DFT results

r2SCAN meta-GGA gives Dy2TeO6 (P321, #150) a volume of the conventional unit cell (27 atoms) of 367.2 Å³. PET-OMat-S (machine-learned potential) predicts that V12Ge3As (Fm-3, #202) has a unit cell volume (64 atoms) of 861.3 Å³. PET-MAD-S 1.6+D3(BJ) (machine-learned potential) predicts that NaAgIn2S4 (C2/m, #12) has a unit cell volume of 324.5 Å³ and a number of formula units Z of 2. r2SCAN meta-GGA predicts that Ca2Co2CSi (C2/m, #12) has a volume of the conventional unit cell (12 atoms) of 202.4 Å³ and a volume per atom of 16.87 Å³. MACE-MPA-0 (machine-learned potential) predicts that CrW2NbC4 (Pmm2, #25) has a cell volume V of 81.72 Å³ and a number of atoms in the cell of 8. DFT (PBE) gives MgTb4Ni (F-43m, #216) a unit-cell volume of 2540 Å³ and a number of atoms in the cell of 96. PET-OMat-S (machine-learned potential) gives WMn3O8 (C2/m, #12) a volume of the conventional unit cell of 270.0 Å³ and a number of atoms in the cell of 24. r2SCAN+SOC gives RhPd6Pt2 (Immm, #71) a unit cell volume (Z = 2) of 267.2 Å³. DFT (PBE) gives TiNb2B4 (Immm) a unit-cell volume of 143.4 Å³ and a number of formula units Z of 2. MACE-MPA-0 (machine-learned potential) gives Cu3InO6 (Cmmm, #65) a volume of the conventional unit cell of 217.4 Å³ and a number of atoms in the cell of 20. DFT (PBEsol) gives HfZr2TiO8 (I4/mmm) a cell volume of 248.6 Å³ and a number of formula units Z of 2. DFT (PBE) gives α-quartz SiO2 (P3221) a conventional cell volume of 114.8 Å³ and a number of atoms in the cell of 9. DFT (PBEsol) gives V2Rh3 (Immm, #71) a cell volume of 133.1 Å³ and a number of atoms in the cell of 10. r2SCANh predicts that K2Na(NO3)3 (P31, #144) has a volume of the conventional unit cell (45 atoms) of 634.9 Å³ and a volume per atom of 14.11 Å³. SevenNet-0+D3(BJ) (machine-learned potential) gives Rb4HfTe4 (I-42m, #121) a unit cell volume of 978.9 Å³ and a number of formula units Z of 2. DFT (PBE) predicts that HfNb3 (P4/mmm, #123) has a unit cell volume of 76.81 Å³ and a number of atoms in the cell of 4. r2SCAN meta-GGA predicts that Ag3Sb (P4/nmm, #129) has a volume of the unit cell (16 atoms) of 321.8 Å³. SCAN+rVV10 gives SrCaW2O8 (I-4, #82) a conventional cell volume of 327.5 Å³ and a number of formula units Z of 2. HSE06 hybrid DFT gives ordered Hf0.5Zr1.5Hg (P4mm, #99) a unit cell volume (6 atoms) of 133.5 Å³. PET-OMat-S (machine-learned potential) gives Hf4W (I4/m) a cell volume (Z = 2) of 211.1 Å³. r2SCAN meta-GGA gives Rb2Y2Al2OS6 (P-31m, #162) a unit cell volume (13 atoms) of 310.7 Å³. r2SCAN meta-GGA gives GdMn2 (R-3m, #166) a unit cell volume (hexagonal axes, 18 atoms) of 356.4 Å³ and a volume per atom of 19.80 Å³. r2SCAN meta-GGA predicts that Cr3Ni (Cmmm) has a conventional cell volume of 98.56 Å³, a number of formula units Z of 2 and a volume per atom of 12.32 Å³. HSE06 hybrid DFT gives AlInO2 (I4mm) a conventional cell volume of 119.9 Å³, a number of formula units Z of 2 and a volume per atom of 14.99 Å³. r2SCAN meta-GGA predicts that Th2TcMn3 (R-3m, #166) has a unit-cell volume (hexagonal axes) of 350.5 Å³ and a number of atoms in the cell of 18. DFT (PBE) predicts that CuPt-ordered GaP0.5As0.5 (R3m, #160) has a unit cell volume (hexagonal axes) of 267.6 Å³ and a number of atoms in the cell of 12. MACE-MPA-0 (machine-learned potential) predicts that TiMnRu2 (P4/mmm, #123) has a unit cell volume (Z = 1) of 56.16 Å³ and a volume per atom of 14.04 Å³. r2SCAN+rVV10 gives Rb2KSnBr5 (Cmc21, #36) a cell volume of 1260 Å³ and a number of formula units Z of 4. SOGGA predicts that SnSi5N8 (F-43m, #216) has a conventional cell volume of 505.9 Å³ and a number of formula units Z of 4. r2SCAN meta-GGA gives Sc6Pd7Al16 (Fm-3m, #225) a unit cell volume (Z = 4) of 1911 Å³. r2SCAN meta-GGA predicts that CeAl (Cmcm) has a unit cell volume (16 atoms) of 400.3 Å³. HSE06 hybrid DFT predicts that ScInZnSe3 (Cmcm, #63) has a volume of the conventional unit cell of 604.5 Å³, a number of atoms in the cell of 24 and a volume per atom of 25.19 Å³.